Calculated properties

## Bi₂Sc₄O₉ [No. 1]
r²SCANh results
volume: 14.4 Å³/atom

## Rb₂KScI₆ [No. 225]
r²SCAN+rVV10 results
volume: 45.6 Å³/atom

## D022 NbPd3 [I4/mmm]
DFT-r2SCAN results
mean on site force constant (Nb): 133 N/m
mean on site force constant (Pd): 149 N/m

## BaGdB₁₂ [No. 123]
DFT-r2SCAN results
mean Bader basin volume (Ba): 21.3 Å³
mean Bader basin volume (Gd): 17.1 Å³
mean Bader basin volume (B): 9.0 Å³

## Cr₄Al [No. 87]
PET-OMat-S (machine-learned potential) results
formation energy: -0.06 eV/atom

## NbFeIrPt [No. 119]
DFT-r2SCAN results
mean Bader charge (Nb): 1.50 e
mean Bader charge (Fe): 0.48 e
mean Bader charge (Ir): -0.97 e
mean Bader charge (Pt): -1.01 e

## SrAgSBr [No. 166]
r²SCAN+rVV10 results
field gradient Vzz (S): 0.27 ×10²¹ V/m²
field gradient's asymmetry (S): 0.00
quadrupole coupling size (S): 0.456 MHz
highest NQR line (S): 0.228 MHz
field gradient Vzz (Br): 0.058 ×10²¹ V/m²
field gradient's asymmetry (Br): 0.00

## YCrS₃ [No. 62]
DFT-r2SCAN results
distance to the next valence band of its spin: 0.04 eV

## FeAl₁₂ [No. 204]
DFT-r2SCAN results
shear modulus: 69 GPa
Young's modulus: 164 GPa

## gallium tin oxide glass (Ga₀.₆Sn₀.₄O₁.₇)
r²SCAN+rVV10 results
remark: a learned potential made the glass
density: 5.92 g/cm³

## MgPa2O6 [C2/c]
r²SCAN0 results
volume: 12.3 Å³/atom

## Ca2Au3In4Si2 [Cmmm]
DFT-r2SCAN results
shear modulus: 27 GPa
Young's modulus: 71 GPa